Computed values

Formula; Symmetry; System; Functional; Result
BiIn3Te6; P21/m; -; r²SCAN+rVV10; DOS(EF) (with SOC) 0.02 per eV per atom
lutetium molybdate; C2/c; -; r2SCAN; "electronic part of the relative permittivity (εel) 4.26; ε_ion 8.15; refr. index 2.06; optical birefringence 0.060; R (below Eg) 0.120; electronic polarizability volume 27.2 Å³ per formula unit"
TaNO; C2/m; -0.8% biaxial strain in the (100) plane; r2SCAN; "E_strain 2.136 meV/atom; direction-averaged in-plane stress σip (positive for tension) -2.969 GPa"
Hf2ZrSSe5; Cm; +1% biaxial strain in the (001) plane; HSE06+D3; theoretical energy gap 1.35 eV
Y2NiGe2; C2/m; -; r2SCAN; magnetization M 0.12 μ_B/atom
EuAgMo2O8; I-4; -; r2SCAN; ΔHf -2.20 eV atom⁻¹
CuIn5Te8; C2; -; r²SCAN+rVV10; B0 30 GPa
Hf3OS5; P21/m; -; r²SCAN+rVV10, without spin-orbit coupling, over all directions; electron effective mass 0.81 mₑ
Sr4PbO6; R-3c; -; r²SCAN shifted to the HSE06 gap; "ordinary index no at 589 nm (E ⊥ c) 1.99; refractive index n in the crystallographic c direction at λ = 589 nm 2.01"
C4H10Cl4S2Te; P21; -; r²SCAN+rVV10; "n(C 2p) per atom summed over filled states 3.4; n(H 1s) per atom summed over filled states 0.6; VBM-referenced center of mass of the occupied H 1s partial DOS -5.41 eV; n(Te 5s) per atom summed over filled states 2.0; VBM-referenced center of mass of the occupied Te 5s partial DOS -10.80 eV; n(Te 5p) per atom summed over filled states 2.7"
(110)-oriented ZrNi4Ag surface; F-43m; outermost layer half a plane of Ni, subsurface ZrNi2Ag; r2SCAN; outward relaxation of surface Ni atoms relative to the slab center -0.17 Å
TlUTeO6; Imma; -; r2SCAN; "minimum tellurium–oxygen bond distance d_min 1.91 Å; minimum uranium–oxygen bond distance d_min 2.10 Å; minimum thallium–oxygen bond distance d_min 2.75 Å"
AgZn2GaTe4; Cm; -; r²SCAN+rVV10; "aa component of the lattice thermal conductivity tensor at 300 K (BTE with r2SCAN force constants) 2.07 W/(m K); b-axis lattice thermal conductivity at 300 K from the Boltzmann transport equation with r2SCAN 3.02 W/(m K); lattice contribution to the c-axis thermal conductivity at 300 K from Boltzmann transport theory at the r2SCAN level 1.98 W/(m K); MFP below which phonons contribute 50% of κ_lat at 300 K (r²SCAN, BTE) 19.6 nm; isotopically pure average lattice thermal conductivity at 300 K (r2SCAN, BTE) 2.37 W/(m K); 4-phonon to total scattering rate ratio for heat-carrying modes (phonon BTE, r2SCAN, 300 K) 22.0 %"
BiCoSbO6; P42nm; at 600 K; r²SCAN+U; "median mean free path of heat carriers 31 nm; median vg (heat carriers) 3.1 km/s; median lifetime of heat-carrying phonons 8.7 ps"
Ag2Ga3; Fdd2; -; r2SCAN; "n(Ag 4d) per atom summed over filled states 9.7; band center ε_4d − EF of occupied Ag states -5.45 eV; n(Ga 4s) per atom summed over filled states 1.3; band center ε_4s − EF of occupied Ga states -6.09 eV; n(Ga 4p) per atom summed over filled states 2.1; band center ε_4p − EF of occupied Ga states -3.92 eV"
C2H6N4S; P-1; -; HSE06; theoretical energy gap 5.61 eV